DFT results

Y4AlSe3 in Pm-3m by r²SCAN => unit cell volume 198.3 Å³, number of formula units Z 1
BiSb3S2Se2Te2 in Pm by rev-vdW-DF2 => unit cell volume 286.8 Å³, number of atoms in the cell 10, volume per atom 28.68 Å³
copper peroxide (CuO2) in Fd-3m by GGA-PBE => unit cell volume (48 atoms) 567.0 Å³
rhombohedral arsenic telluride by LDA => unit cell volume (hexagonal axes) 395.4 Å³, number of formula units Z 3
Bi6S2Te7 in C2/m by r²SCAN+D3(BJ) => unit cell volume (Z = 2) 997.0 Å³
Rb3Ce2MnS6 in C2/m by r²SCAN+rVV10 => unit cell volume (Z = 2) 651.1 Å³
YAu3 in Pmmn by HSE => unit cell volume (Z = 2) 158.8 Å³
La2BiH3 in C2/m by HSE => unit cell volume (Z = 4) 459.8 Å³
La2NiGeP in P63/mmc by GGA-PBEsol => unit cell volume 229.5 Å³, number of formula units Z 2, volume per atom 22.95 Å³
InGa2P2Sb in Cm by GGA-PBEsol (remark: doubtful: it relaxed to a cell whose proportions differ from the given one's by over 8%) => unit cell volume (12 atoms) 292.1 Å³
Sc2ZnSnO6 in R3 by HSE => unit cell volume (hexagonal axes) 349.5 Å³, number of atoms in the cell 30, volume per atom 11.65 Å³
PtCu6Au5 in Immm by r²SCAN => unit cell volume 343.4 Å³, number of atoms in the cell 24